Computed values

* Al4As3Sb (Pmm2), -0.5% biaxial strain in the (001) plane: DD-r²SCANH calculated minimum direct band gap 1.645 eV